First-principles data

interface of In0.5Ga0.5As0.125Sb0.875 with InSb (substrate: In0.5625Al0.4375Sb(001)); HSE06+SOC (remark: a layer has next to no gap); barrier height for electrons going from In0.5Ga0.5As0.125Sb0.875 to InSb: 0.195 eV; barrier height for holes going from In0.5Ga0.5As0.125Sb0.875 to InSb: -0.0782 eV; theoretical band gap of In0.5Ga0.5As0.125Sb0.875: -0.00297 eV; theoretical band gap of InSb: 0.114 eV
PdAu2Ga3 in Pmc21; r2SCAN; 400–700 nm absorption cross section per volume of a sphere in water in the small-particle limit: 11 μm²/μm³; 700–1350 nm absorption cross section per volume of a sphere in water in the small-particle limit: 3.5 μm²/μm³